Calculated properties

DFT-r2SCAN predicts that B2Hf3Ru5 in P4/mbm, tetragonal has a colour CIELAB (L*) of 76, a colour CIELAB (a*) of 0.00, a colour CIELAB (b*) of -5 and a colour CIELAB (C*) of 5. DFT-r2SCAN gives Ag2Mg4Y in P42/mnm, tetragonal a colour CIELAB (L*) of 88, a colour CIELAB (a*) of 0.00, a colour CIELAB (b*) of 6 and a colour CIELAB (C*) of 6. DFT-r2SCAN predicts that Ga3Mg4 in P63/m, hexagonal has a colour CIELAB (L*) of 94, a colour CIELAB (a*) of 0.00, a colour CIELAB (b*) of 0.00 and a colour CIELAB (C*) of 0.00. DFT-r2SCAN gives CoMn2S4 in Fd-3m, cubic a colour CIELAB (L*) of 64, a colour CIELAB (a*) of -6, a colour CIELAB (b*) of -2 and a colour CIELAB (C*) of 6. DFT-r2SCAN gives Au2K8OSe in Cmmm, orthorhombic a colour CIELAB (L*) of 49, a colour CIELAB (a*) of -11, a colour CIELAB (b*) of -8 and a colour CIELAB (C*) of 13. DFT-r2SCAN predicts that Ga2La3Ni6 in Im-3m, cubic has a colour CIELAB (L*) of 82, a colour CIELAB (a*) of 3, a colour CIELAB (b*) of 7 and a colour CIELAB (C*) of 8. DFT-r2SCAN gives dinickel boride in P-1, triclinic a colour CIELAB (L*) of 78, a colour CIELAB (a*) of 2, a colour CIELAB (b*) of 4 and a colour CIELAB (C*) of 4. r2SCAN+rVV10 gives Ba3Pt2Sb4 in C2/m, monoclinic a colour CIELAB (L*) of 70, a colour CIELAB (a*) of 4, a colour CIELAB (b*) of -3 and a colour CIELAB (C*) of 5. DFT-r2SCAN predicts that B2NbW in Amm2, orthorhombic has a colour CIELAB (L*) of 77, a colour CIELAB (a*) of 2, a colour CIELAB (b*) of 3 and a colour CIELAB (C*) of 4. DFT-r2SCAN gives Au2Ca3Mg2P4 in P-3m1, trigonal a colour CIELAB (L*) of 69, a colour CIELAB (a*) of -8, a colour CIELAB (b*) of 2 and a colour CIELAB (C*) of 8. r2SCAN+rVV10 gives RhSr3 in Cmcm, orthorhombic a colour CIELAB (L*) of 76, a colour CIELAB (a*) of 3, a colour CIELAB (b*) of 0.00 and a colour CIELAB (C*) of 3. DFT-r2SCAN gives CuHf3Sb2Zr3 in P-62m, hexagonal a colour CIELAB (L*) of 77, a colour CIELAB (a*) of -2, a colour CIELAB (b*) of 5 and a colour CIELAB (C*) of 5. r2SCAN+rVV10 predicts that Sr4Sn2Bi5 in P2/m has a colour CIELAB (L*) of 76, a colour CIELAB (a*) of -1, a colour CIELAB (b*) of 3 and a colour CIELAB (C*) of 3. DFT-r2SCAN gives GeNbTi2 in P4/mmm, tetragonal a colour CIELAB (L*) of 81, a colour CIELAB (a*) of -1, a colour CIELAB (b*) of 2 and a colour CIELAB (C*) of 2. DFT-r2SCAN predicts that Mo3NRu2 in P4132, cubic has a colour CIELAB (L*) of 85, a colour CIELAB (a*) of 0.00, a colour CIELAB (b*) of 1 and a colour CIELAB (C*) of 1. DFT-r2SCAN predicts that Mn2NbAl in Fm-3m has a colour CIELAB (L*) of 75, a colour CIELAB (a*) of 2, a colour CIELAB (b*) of -2 and a colour CIELAB (C*) of 3. r2SCAN+rVV10 predicts that Br9CaCs3In2 in P-3m1, trigonal has a colour CIELAB (L*) of 31, a colour CIELAB (a*) of 5, a colour CIELAB (b*) of -8 and a colour CIELAB (C*) of 10. DFT-r2SCAN gives ScNi6Ge6 in P6/mmm a colour CIELAB (L*) of 76, a colour CIELAB (a*) of -2, a colour CIELAB (b*) of 6 and a colour CIELAB (C*) of 6. DFT-r2SCAN predicts that CGa2Ru2Y in P4/mmm, tetragonal has a colour CIELAB (L*) of 74, a colour CIELAB (a*) of 3, a colour CIELAB (b*) of 6 and a colour CIELAB (C*) of 7. DFT-r2SCAN predicts that Hf3Rh2Zr2 in C2/m, monoclinic has a colour CIELAB (L*) of 78, a colour CIELAB (a*) of -1, a colour CIELAB (b*) of 3 and a colour CIELAB (C*) of 3. DFT-r2SCAN gives As2CuNi in P-3m1, trigonal a colour CIELAB (L*) of 86, a colour CIELAB (a*) of 2, a colour CIELAB (b*) of 6 and a colour CIELAB (C*) of 6. DFT-r2SCAN gives Sc2AgZn3 in Fmmm a colour CIELAB (L*) of 76, a colour CIELAB (a*) of 6, a colour CIELAB (b*) of 5 and a colour CIELAB (C*) of 8. DFT-r2SCAN predicts that AlNiV2 in P4/mmm, tetragonal has a colour CIELAB (L*) of 78, a colour CIELAB (a*) of 0.00, a colour CIELAB (b*) of 1 and a colour CIELAB (C*) of 1. DFT-r2SCAN predicts that O6SbSr2Zn in R-3, rhombohedral has a colour CIELAB (L*) of 23, a colour CIELAB (a*) of 20, a colour CIELAB (b*) of -4 and a colour CIELAB (C*) of 20. DFT-r2SCAN gives CO4Ti8 in P-4m2, tetragonal a colour CIELAB (L*) of 82, a colour CIELAB (a*) of 0.00, a colour CIELAB (b*) of 2 and a colour CIELAB (C*) of 2. DFT-r2SCAN predicts that AlIn2Pd4Y in R-3m, rhombohedral has a colour CIELAB (L*) of 75, a colour CIELAB (a*) of 15, a colour CIELAB (b*) of 8 and a colour CIELAB (C*) of 17. DFT-r2SCAN gives Pt2AuB in R3m a colour CIELAB (L*) of 78, a colour CIELAB (a*) of -1, a colour CIELAB (b*) of 7 and a colour CIELAB (C*) of 7. DFT-r2SCAN gives hcp Mg in P63/mmc a colour CIELAB (L*) of 97, a colour CIELAB (a*) of 0.00, a colour CIELAB (b*) of 0.00 and a colour CIELAB (C*) of 0.00. DFT-r2SCAN gives Nb12Bi3Sb in Pmmm a colour CIELAB (L*) of 81, a colour CIELAB (a*) of -3, a colour CIELAB (b*) of 2 and a colour CIELAB (C*) of 3. r2SCAN+rVV10 predicts that Ba3La3MgTe8 in R-3m, rhombohedral has a colour CIELAB (L*) of 55, a colour CIELAB (a*) of -2, a colour CIELAB (b*) of -8 and a colour CIELAB (C*) of 8. DFT-r2SCAN predicts that CrN2Zn in I-42d, tetragonal has a colour CIELAB (L*) of 61, a colour CIELAB (a*) of 2, a colour CIELAB (b*) of 5 and a colour CIELAB (C*) of 5. DFT-r2SCAN predicts that AgAl4Zn5 in C2/m, monoclinic has a colour CIELAB (L*) of 91, a colour CIELAB (a*) of 2, a colour CIELAB (b*) of 0.00 and a colour CIELAB (C*) of 2.